SrYCuTeS$_{2}$ [Cmcm] was studied in HSE06+SOC, where its relaxation-time-normalized electrical conductivity of the undoped crystal parallel to the a axis at 900 K equals 0.0028 ×10¹⁸ per Ω m s, its undoped electrical conductivity over relaxation time along the b axis at 900 K equals 0.00023 ×10¹⁸ per Ω m s and its σ$_{cc}$/τ at zero doping and T = 900 K equals 0.00079 ×10¹⁸ per Ω m s.

Li$_{2}$SnGeS$_{4}$ [Cm] was studied in GGA-PBEsol, where its VRH shear modulus G equals 17.00 GPa, its Young's modulus E in the Hill approximation equals 42.86 GPa, its Hill-averaged Poisson ratio equals 0.261, its speed of sound (longitudinal, polycrystalline) equals 3.936 km/s, its polycrystalline transverse sound velocity equals 2.239 km/s and its Debye temperature derived from elastic moduli equals 271.1 K.

CuCoPtPd [Pmmm] was studied in PBEsol+SOC, where its electronic density of states near the Fermi level (within about 0.2 eV) equals 1.336 states/eV per atom, its maximum local spin moment equals 1.934 μB and its largest single-atom μ$_{orb}$ (magnitude) equals 0.168 μB.

Al$_{2}$GeTe$_{4}$ [I-4] was studied in r2SCAN+rVV10 (remark: elastically unstable), where its second-order elastic constant C$_{16}$ equals 2.2 GPa.

A Se vacancy (V$_\text{Se}$) in Sr$_{2}$Zn$_{2}$O$_{2}$SeS [P3m1] (at the defect's most favorable μ limit) was studied in r2SCAN with HSE06 band edges, where its formation energy E$_{f}$ of the defect with charge +2 for a Fermi level at the top of the valence band equals -1.37 eV, its formation energy E$_{f}$ of the defect with charge +1 for a Fermi level at the top of the valence band equals 0.40 eV, its formation energy E$_{f}$ of the defect with charge 0 for a Fermi level at the top of the valence band equals 1.71 eV, its formation energy E$_{f}$ of the defect with charge -1 for a Fermi level at the top of the valence band equals 4.63 eV and its formation energy E$_{f}$ of the defect with charge -2 for a Fermi level at the top of the valence band equals 8.09 eV.

Within r²SCAN, Zr$_{2}$CoNi [P-1] is found to have a maximum ρλ over the transport axes of 24.5 ×10⁻¹⁶ Ω m².

Within vdW-DF3-opt2, trigonal HfMoSe4 [P-3m1] is found to have an atomic volume of 22 A^3/atom.

Cu$_{3}$PSe$_{2}$S$_{2}$(010) [Pmn2$_{1}$] (outermost layer Cu$_{2}$S$_{2}$, subsurface CuPSe, from the bulk band edges) was studied in r²SCAN, where its valence band maximum below the vacuum level equals 4.9 eV.

Within r²SCAN, SrNi$_{2}$Sn [Pmma] is found to have a hyperbolic spectral bandwidth Δ(ħω) of 0.00 eV and a mean imaginary dielectric constant ε₂ due to interband transitions at wavelengths of 800 to 2500 nm of 37.

An In atom occupying a Cd lattice site (In$_\text{Cd}$) in wurtzite cadmium telluride [P6$_{3}$mc] (at the defect's most favorable μ limit) was studied in r2SCAN+rVV10 with HSE06 band edges (remark: further charges may be stable), where its ΔH$_{f}$ (E$_{F}$ = E$_{VBM}$ + E$_{g}$/2) equals 0.05 eV.

C$_{21}$H$_{28}$N$_{2}$O$_{6}$ [P1] was studied in r2SCAN+rVV10, where its N 2p electron count per atom (filled states) equals 3.5 and its DOS-weighted average of E − E$_{VBM}$ over occupied N 2p states equals -3.13 eV.

NaCl-type lanthanum monoselenide was studied in r2SCAN, with independent particles, where its optical constant k of the film at 365 nm equals 0.33 and its film n at 365 nm equals 1.82.

Within HSE06+SOC, the junction between germanium and SiGe (62.5% Ge) on a (110) Ge substrate is found to have a conduction band discontinuity ΔE$_{c}$ (positive if higher in Si$_{0.375}$Ge$_{0.625}$) of -0.0556 eV, a valence band discontinuity ΔE$_{v}$ (positive if higher in Ge) of 0.243 eV, a calculated energy gap of Ge of 0.716 eV and a calculated energy gap of Si$_{0.375}$Ge$_{0.625}$ of 0.903 eV.

Within r²SCAN, Hf$_{2}$Cr$_{3}$Ir [P6$_{3}$/mmc] is found to have a 450 nm reflectance of 56 %, a 550 nm reflectance of 56 %, a 633 nm reflectance of 57 % and a 650 nm reflectance of 57 %.

Within r²SCAN, Sr4RhTaO8 [Cmmm] is found to have a per-axis rms displacement of Sr atoms from equilibrium at 0 K of 0.041 Å, a per-axis rms displacement of Rh atoms from equilibrium at 0 K of 0.028 Å, a per-axis rms displacement of Ta atoms from equilibrium at 0 K of 0.026 Å and a per-axis rms displacement of O atoms from equilibrium at 0 K of 0.061 Å.

Within r²SCAN, La2Mg4NiPt [Amm2] is found to have a compression modulus of 59 GPa.

Rh$_{3}$P$_{2}$(001) [P-4m2] (outermost layer Rh, subsurface P) was studied in r²SCAN, where its surface energy equals 1.9 J/m².

SrCuF$_{4}$(101) [I4/mcm] (outermost layer F, subsurface Cu, from the bulk band edges) was studied in HSE, where its E$_{vac}$ − E$_{CBM}$ equals 3.4 eV.

LaRh2AsP [P4/nmm] was studied in r²SCAN, where its real dielectric function ε$_{1}$(633 nm) equals 0.66 and its optical dielectric constant (imaginary part, 633 nm) equals 15.

MgRhZn [Imma] was studied in DFT-LDA, where its atomic volume equals 15 A^3/atom.

Within GGA-PBEsol, a Pb atom occupying a Cr lattice site (Pb$_\text{Cr}$) (next to 2 Br and 4 Te) in a sheet of Cr$_{2}$Te$_{2}$BrI (substitution level 1/12) is found to have an electronic density of states near the Fermi level (within about 0.4 eV) of 0.335 states/eV per atom, an electron spin polarization in an energy window around E$_{F}$ of 66.19 %, a net spin magnetisation per cell of 32.43 μB and a maximum local spin moment of 3.041 μB.

Cs$_{2}$SnBrCl$_{3}$I$_{2}$ [Fmm2] (biaxially strained by +3% in the (100) plane) was studied in GGA-PBEsol, where its calculated bandgap equals 0.9 eV.

BaSrPBr [R3m] was studied in r2SCAN+rVV10, where its atomic volume equals 34 A^3/atom.

Within r2SCAN shifted to the HSE06 gap, CsTe$_{2}$O$_{6}$ [R-3m] is found to have a calculated onset–gap separation (E$_{onset}$ − E$_{gap}$) of 0.02 eV, an energy at which direct absorption first reaches 10 per micrometre of 1.94 eV, a direct absorption coefficient at 589 nm of 11 per μm and a limiting efficiency of a 0.5-micrometre-thick solar cell based on the direct absorption spectrum of 30.7 %.